Within HSEsol, Au6AgIn2Sb (space group Cm) is found to have a near-Fermi-level density of states (DOS, window half-width ≈ 0.4 eV) of 0.248 states/eV per atom.